Within r2SCAN, La3Pd4Zn2 (C2/m) is found to have a real dielectric function ε1(633 nm) of -5.1 and an optical dielectric constant (imaginary part, 633 nm) of 13. Within r2SCAN, Ir2MgSi2 (#139) is found to have a real dielectric function ε1(633 nm) of 7.8 and an optical dielectric constant (imaginary part, 633 nm) of 14. AuCuTa2 (#99) was studied in r2SCAN, where its real dielectric function ε1(633 nm) equals -2.3 and its optical dielectric constant (imaginary part, 633 nm) equals 25. Within r2SCAN, NbSc5N6 (#12) is found to have a real dielectric function ε1(633 nm) of 1.1 and an optical dielectric constant (imaginary part, 633 nm) of 1.8.